Within r2SCAN, the titanium palladium antimonide TiPd<sub>8</sub>Sb<sub>2</sub> (Immm) is found to have a plasma energy of 2.64 eV, a root-mean-square Fermi velocity of 4.02 ×10⁵ m/s, a ρλ of 32.3 ×10⁻¹⁶ Ω m², a smallest principal plasma frequency of 2.14 eV, an ω<sub>p</sub>,max of 3.20 eV and a figure of merit ρλ along the optimal transport axis of 23.0 ×10⁻¹⁶ Ω m². Within r2SCAN+rVV10, Sb5Se8 (F-43m) is found to have a plasma energy of 1.12 eV, a root-mean-square Fermi velocity of 1.82 ×10⁵ m/s and a ρλ of 74.0 ×10⁻¹⁶ Ω m². the Sc-Pd-Cu compound ScPdCu (I4mm) was studied in r2SCAN, where its plasma energy equals 4.66 eV, its root-mean-square Fermi velocity equals 4.76 ×10⁵ m/s, its ρλ equals 11.5 ×10⁻¹⁶ Ω m², its smallest principal plasma frequency equals 4.60 eV, its ω<sub>p</sub>,max equals 4.69 eV and its figure of merit ρλ along the optimal transport axis equals 10.8 ×10⁻¹⁶ Ω m². Co<sub>3</sub>Ge<sub>2</sub>Si (P1) was studied in r2SCAN, where its plasma energy equals 0.92 eV, its root-mean-square Fermi velocity equals 1.39 ×10⁵ m/s, its ρλ equals 93.8 ×10⁻¹⁶ Ω m², its smallest principal plasma frequency equals 0.89 eV, its ω<sub>p</sub>,max equals 0.94 eV and its figure of merit ρλ along the optimal transport axis equals 88.8 ×10⁻¹⁶ Ω m². Within r2SCAN, LaMg2Pd4Al (R-3m) is found to have a plasma energy of 4.53 eV, a root-mean-square Fermi velocity of 5.50 ×10⁵ m/s, a ρλ of 14.3 ×10⁻¹⁶ Ω m², a smallest principal plasma frequency of 3.99 eV, an ω<sub>p</sub>,max of 4.78 eV and a figure of merit ρλ along the optimal transport axis of 13.0 ×10⁻¹⁶ Ω m². Pd6Cu5Te (Immm) was studied in r2SCAN, where its plasma energy equals 4.07 eV, its root-mean-square Fermi velocity equals 5.33 ×10⁵ m/s, its ρλ equals 16.7 ×10⁻¹⁶ Ω m², its smallest principal plasma frequency equals 3.43 eV, its ω<sub>p</sub>,max equals 4.99 eV and its figure of merit ρλ along the optimal transport axis equals 11.9 ×10⁻¹⁶ Ω m². the Y-Cu-Zn-Al compound Y<sub>2</sub>CuZn<sub>3</sub>Al<sub>4</sub> (P-4m2) was studied in r2SCAN, where its plasma energy equals 5.14 eV, its root-mean-square Fermi velocity equals 7.84 ×10⁵ m/s, its ρλ equals 15.1 ×10⁻¹⁶ Ω m², its smallest principal plasma frequency equals 4.91 eV, its ω<sub>p</sub>,max equals 5.25 eV and its figure of merit ρλ along the optimal transport axis equals 14.4 ×10⁻¹⁶ Ω m². the nickel iridium oxide NiIr<sub>2</sub>O<sub>6</sub> (P321) was studied in r2SCAN+U, where its plasma energy equals 1.39 eV, its root-mean-square Fermi velocity equals 1.24 ×10⁵ m/s, its ρλ equals 38.5 ×10⁻¹⁶ Ω m², its smallest principal plasma frequency equals 1.21 eV, its ω<sub>p</sub>,max equals 1.69 eV and its figure of merit ρλ along the optimal transport axis equals 28.7 ×10⁻¹⁶ Ω m². Within r2SCAN, the In-Ga-Sn compound In<sub>2</sub>Ga<sub>2</sub>Sn (P4/mbm) is found to have a plasma energy of 7.63 eV, a root-mean-square Fermi velocity of 11.0 ×10⁵ m/s, a ρλ of 9.81 ×10⁻¹⁶ Ω m², a smallest principal plasma frequency of 6.93 eV, an ω<sub>p</sub>,max of 7.95 eV and a figure of merit ρλ along the optimal transport axis of 8.97 ×10⁻¹⁶ Ω m². the hafnium vanadium selenide HfVSe<sub>4</sub> (C2/m) was studied in r2SCAN+rVV10, where its plasma energy equals 1.88 eV, its root-mean-square Fermi velocity equals 3.55 ×10⁵ m/s, its ρλ equals 52.8 ×10⁻¹⁶ Ω m², its smallest principal plasma frequency equals 1.16 eV, its ω<sub>p</sub>,max equals 2.21 eV and its figure of merit ρλ along the optimal transport axis equals 38.9 ×10⁻¹⁶ Ω m². DyNi4Cd (#216) was studied in r2SCAN, where its plasma energy equals 3.39 eV, its root-mean-square Fermi velocity equals 3.53 ×10⁵ m/s, its ρλ equals 16.0 ×10⁻¹⁶ Ω m² and its spin polarization of the current equals -29 %. Within r2SCAN, the cobalt silicide Co<sub>3</sub>Si (P6<sub>3</sub>/mmc) is found to have a plasma energy of 4.81 eV, a root-mean-square Fermi velocity of 4.30 ×10⁵ m/s, a ρλ of 11.7 ×10⁻¹⁶ Ω m², a smallest principal plasma frequency of 4.06 eV, an ω<sub>p</sub>,max of 6.03 eV and a figure of merit ρλ along the optimal transport axis of 8.14 ×10⁻¹⁶ Ω m². the Y-Rh-Sn compound YRh<sub>4</sub>Sn<sub>3</sub> (R-3m) was studied in r2SCAN, where its plasma energy equals 4.17 eV, its root-mean-square Fermi velocity equals 5.38 ×10⁵ m/s, its ρλ equals 16.3 ×10⁻¹⁶ Ω m², its smallest principal plasma frequency equals 3.18 eV, its ω<sub>p</sub>,max equals 4.58 eV and its figure of merit ρλ along the optimal transport axis equals 13.5 ×10⁻¹⁶ Ω m². Within r2SCAN, Sc<sub>10</sub>Ge<sub>3</sub>As<sub>3</sub> (P-62m) is found to have a plasma energy of 2.01 eV, a root-mean-square Fermi velocity of 2.19 ×10⁵ m/s, a ρλ of 28.4 ×10⁻¹⁶ Ω m², a smallest principal plasma frequency of 1.99 eV, an ω<sub>p</sub>,max of 2.04 eV and a figure of merit ρλ along the optimal transport axis of 28.0 ×10⁻¹⁶ Ω m². the Mo-Co-Ni compound Mo<sub>2</sub>CoNi (Pmm2) was studied in r2SCAN, where its plasma energy equals 4.16 eV, its root-mean-square Fermi velocity equals 3.57 ×10⁵ m/s, its ρλ equals 11.2 ×10⁻¹⁶ Ω m², its smallest principal plasma frequency equals 3.59 eV, its ω<sub>p</sub>,max equals 4.78 eV and its figure of merit ρλ along the optimal transport axis equals 9.42 ×10⁻¹⁶ Ω m². Within r2SCAN, the Sc-W-Mo compound ScWMo (Imma) is found to have a plasma energy of 5.40 eV, a root-mean-square Fermi velocity of 4.43 ×10⁵ m/s, a ρλ of 8.08 ×10⁻¹⁶ Ω m², a smallest principal plasma frequency of 5.29 eV, an ω<sub>p</sub>,max of 5.54 eV and a figure of merit ρλ along the optimal transport axis of 7.79 ×10⁻¹⁶ Ω m².